DFT (PBEsol) predicts that Sc$_5$Co$_4$Si$_{10}$ (space group P4/mbm) has an energy below which phonons contribute half of the electrical resistivity at 77 K of 16 meV.
PBEsol with spin–orbit coupling gives Zr$_2$IrSi$_2$ (space group P4/mbm) an energy below which phonons contribute half of the electrical resistivity at 77 K of 15 meV.
r2SCAN meta-GGA gives Li$_2$AgSn (space group F$\bar{4}$3m) an energy below which phonons contribute half of the electrical resistivity at 77 K of 9.2 meV.
r2SCAN meta-GGA gives L12 TaRh$_3$ an energy below which phonons contribute half of the electrical resistivity at 77 K of 20 meV.